Within r²SCAN, NiPtSn2 [P-3m1, trigonal] is found to have a cell volume of 74.44 Å³ and a number of formula units Z of 1.
Within r²SCAN, NdAuO2 [P63/mmc, hexagonal] is found to have a cell volume of 148.2 Å³, a number of atoms in the cell of 8 and a volume per atom of 18.52 Å³.